Calculated properties

| Formula | Space group | Case | Theory | Remark | Result |
|---|---|---|---|---|---|
| AgPb2HCl6 | P21/c | - | r2SCAN+rVV10 | - | E_f -1.10 eV/atom |
| Ba5Hf4S13 | I4/mmm | (001) facet, top layer S, then Ba, from the bulk band edges | r2SCAN+rVV10 | - | E_vac − E_CBM 3.38 eV |
| Ga7La3Pd4 | C2/m | - | r²SCAN | - | 400–700 nm absorption cross section per volume of a sphere in water in the small-particle limit 18 μm²/μm³; 700–1350 nm absorption cross section per volume of a sphere in water in the small-particle limit 3.9 μm²/μm³ |
| Hf5Mn11Nb2Zr | Pm | - | r²SCAN | - | volume 16.4 Å³/atom |
| CuIrO6Sr3 | C2/c | - | r²SCAN | - | rms atomic displacement of strontium per Cartesian direction at 298 K 0.078 angstrom; rms atomic displacement of copper per Cartesian direction at 298 K 0.078 angstrom; rms atomic displacement of iridium per Cartesian direction at 298 K 0.057 angstrom; rms atomic displacement of oxygen per Cartesian direction at 298 K 0.085 angstrom |
| Rb2YScS4 | P-3m1 | on the lattice of Cs2YScS4 | LDA (VWN) | - | theoretical E_gap 1.82 eV |
| F8GeSn2 | C2/m | conduction electrons | HSE06 with spin–orbit coupling | - | Seebeck coefficient at 900 K and a carrier concentration of 1e+18 cm⁻³ -760 μV/K; Seebeck coefficient at 900 K and a carrier concentration of 1e+19 cm⁻³ -562 μV/K; Seebeck coefficient at 900 K and a carrier concentration of 1e+20 cm⁻³ -364 μV/K; Seebeck coefficient at 900 K and a carrier concentration of 1e+21 cm⁻³ -170 μV/K |
| CoO2Sn | P63/mmc | - | BLYP | - | density of electronic states g(E) within roughly 0.2 eV on either side of the Fermi level 0.198 states/eV per atom |
| CrMnNbV | F-43m | - | r²SCAN | - | plasma frequency ω_p 5.01 eV; Fermi-surface rms average of v_F 4.86 ×10⁵ m/s; ρλ 10.9 ×10⁻¹⁶ Ω m²; transport spin polarization -48 % |
| Al4Th3 | Immm | - | r²SCAN | - | B_0 80 GPa |
| LaSSe | P4/nmm | - | r²SCAN | - | unscreened plasma energy of the conduction electrons 5.24 eV; lowest unscreened intraband plasma energy over electric-field directions 0.49 eV; energy of the lowest-lying plasmon 2.27 eV; above-plasmon transparency window width 0.00 eV; fraction of incident sunlight absorbed by an opaque specimen 47 % |
| CaF5In | C2/c | substitutional La impurity at the Ca site | r2SCAN with HSE06 band edges | - | zero-phonon line (ZPL) for hole capture at q = 0 5.65 eV; Franck-Condon shift d_FC for capture of a hole by a center of charge 0 2.40 eV; average phonon energy for hole capture in charge state 0 43 meV; lower-bound estimate of the Huang–Rhys parameter S for hole trapping in charge state 0 55.7; classical hole capture barrier from the configuration coordinate diagram (initial charge 0) 1.10 eV; peak photon energy emitted if hole capture by the 0 charge state is radiative 3.25 eV |
| tetragonal HgCdTe2(001) [zincblende (100)] on top of cubic ScAuSn(100) | - | - | r2SCAN+rVV10 | - | work of separation 1.41 J m-2; shortest nearest-neighbor distance across the interface 2.79 angstrom |
| FOP | P21 | - | r2SCAN+rVV10 and r2SCAN | - | valence-band Fröhlich constant 2.03; E_bind of the hole polaron 187 meV; polaronic hole mass 2.2 mₑ; average energy of the polar longitudinal-optic modes 89 meV |
| Zr2TaC2 | C2/c | - | r²SCAN | - | C11 408 GPa; C12 89.4 GPa; C13 125 GPa; C22 311 GPa; C23 95.0 GPa; C33 392 GPa |
| Ta2O5 | Pmmn | Zr substituting for Ta, 25% Zr | GGA-PBEsol | doubtful | total magnetization of the cell 0.305 μB; largest local spin magnetic moment μ_spin 0.199 μB |
| BiF6LiRb2 | Fm-3m | - | r²SCAN | - | energy above the hull (EAH) 39 meV atom⁻¹; cohesive energy per atom 3.92 eV/atom; D_calc 5.11 g/cc; SOC-corrected formation energy -2.798 eV/atom |
| S6Sn2W | C2/m | +1% uniaxial deformation along [010] | rev-vdW-DF2 | - | volume 22.5 Å³/atom |
| AgCl5KZn | C2/c | - | r2SCAN+rVV10 shifted to the HSE06 gap | - | n (E ∥ c, λ = 589 nm) 0.14; refractive index n along [010] at λ = 589 nm 1.84; refractive index at 589 nm normal to the bc plane 2.23 |
| KMnS3V | Cmcm | - | r²SCAN | - | theoretical lowest direct bandgap 0.19 eV |
| O5Rb5Sb | C2 | - | r2SCAN shifted to the HSE06 gap | - | long-wavelength limit of the optical refractive index n_∞ 1.72; high-frequency dielectric constant ε_∞ 2.96; refractive index n (λ = 589 nm) 1.76; Δn (long-wavelength limit) 0.086; birefringence at 589 nm 0.106; constringence 22 |
| BeO3Zn2 | Imm2 | - | r²SCAN | - | zinc phonon band centre 193 cm^-1; beryllium phonon band centre 603 cm^-1; oxygen phonon band centre 485 cm^-1 |
| Cd2Hg | I4/mmm | - | r²SCAN | - | B_0 49 GPa |
| Cl6CsGeV | P312 | - | r2SCAN+U+rVV10 | - | conduction-band effective mass parallel to the ab plane 4.6 mₑ |
| Ba3Mn2NbO9 | C2/m | - | r2SCAN+U | - | net magnetization 0.00 Bohr magnetons per atom |
| Bi2O4Sr | C2/m | substitutional P impurity at the O site (site 2 of 4), substituted fraction x = 1/16 | DD-r2SCANH | doubtful | theoretical widest gap in the density of states around E_F 2.224 eV |
| Al3GaN3P | Cm | (010) biaxial strain, ε = -3% | PET-MAD-S 1.6 (machine-learned potential) | - | E(ε) − E(0) 22.26 meV atom⁻¹; average of the two in-plane principal stresses (tension taken as positive) -9.312 GPa |
| AsPSiZn | I212121 | 600 K | r²SCAN | - | ω at 50% κ_ph accumulation 49 cm^-1; ω at 90% κ_ph accumulation 94 cm^-1 |
| CaO12Rb4U3 | Im-3m | - | r2SCAN with spin–orbit coupling | - | spin splitting of the valence band 0.00 meV; VB spin-splitting coefficient α 0.00 eV Å; spin-orbit-induced spin splitting in the conduction band 0.00 meV; conduction-band spin-splitting coefficient α 0.00 eV Å |
| CsF6LiPb | P312 | - | r²SCAN | - | average Bader volume per Cs atom 37.3 Å^3; average Bader volume per Li atom 3.0 Å^3; average Bader volume per Pb atom 13.3 Å^3; average Bader volume per F atom 17.2 Å^3 |
| K4Pt3S5 | P63/mcm | temperature: 300 | Boltzmann equation in r2SCAN | - | mean relative phonon linewidth at 300 K (r2SCAN) 2.8 %; proportion of the phonon thermal conductivity due to interband tunnelling at 300 K in r2SCAN 19 % |
| HfO5Y2 | Cmcm | - | r²SCAN | - | energy above the hull (EAH) 50 meV atom⁻¹; cohesive energy per atom 7.43 eV/atom; D_calc 5.84 g/cc; SOC-corrected formation energy -3.823 eV/atom |